formula; symmetry; case; theory; remark; result
NaLiO; P63/mmc; neutral Na vacancy, 24-atom cell; PBE; -; "total spin magnetic moment of the cell 1 Bohr magnetons; maximum local spin moment 0.184 Bohr magnetons"
lanthanum metaphosphate (LaP3O9); C2221, no. 20; N_O center (site 4 of 5), 1/18 substitution; r²SCAN; -; total spin magnetic moment of the cell 1 Bohr magnetons
CdHgS2; P3m1, no. 156; P_S center (next to 1 Cd and 3 Hg), 1/18 substitution; B3LYP; -; "total spin magnetic moment of the cell 1 Bohr magnetons; maximum local spin moment 0.122 Bohr magnetons"
LiScTe4; P21/c, no. 14; Bi_Te center (next to 1 Li, 2 Sc and 1 Te), 1/16 substitution; PBEsol; doubtful: the moment doesn't fit the electron count, so bands are partly filled on this k-mesh; "total spin magnetic moment of the cell 0.555 Bohr magnetons; maximum local spin moment 0.096 Bohr magnetons"
Ba2CaWO6; I4/m; neutral O vacancy (4-fold site), 30-atom cell; PBE; doubtful; "total spin magnetic moment of the cell 0.241 Bohr magnetons; maximum local spin moment 0.044 Bohr magnetons"
molybdenum trioxide-II; P21/m, no. 11; N_O center (2-fold site), doped with 4.17% nitrogen; LDA; -; "total spin magnetic moment of the cell 1 Bohr magnetons; maximum local spin moment 0.630 Bohr magnetons"
zirconium disulfide (ZrS2); -; neutral v_S center in a sheet, 36 atoms per supercell; LDA; -; "total spin magnetic moment of the cell 0.085 Bohr magnetons; maximum local spin moment 0.004 Bohr magnetons"
Y2Bi2Se3Te3; P1; Cl substituting for Se (site 1 of 3), 1 in 9; HSE06; doubtful; "total spin magnetic moment of the cell 0.000 Bohr magnetons; maximum local spin moment 0.000 Bohr magnetons"
SnGeO4; P-421m, no. 113; substitutional vanadium impurity at the tin site, doped with 25% vanadium; mBJ; -; "total spin magnetic moment of the cell 1 Bohr magnetons; maximum local spin moment 0.909 Bohr magnetons"
β-silicon nitride; -; neutral v_Si center, 28 atoms per supercell; PBE; doubtful: the moment doesn't fit the electron count, so bands are partly filled on this k-mesh; "total spin magnetic moment of the cell 3.88 Bohr magnetons; maximum local spin moment 0.650 Bohr magnetons"
NaLiMn2O4; Pmm2, no. 25; Ni_Mn center (site 2 of 2), doped with 25% nickel; PBEsol; -; "total spin magnetic moment of the cell 11 Bohr magnetons; maximum local spin moment 3.575 Bohr magnetons"
TaNbCo4; F-43m, no. 216; Mn_Co center, 1/16 substitution; PBE; doubtful; total spin magnetic moment of the cell 5.875 Bohr magnetons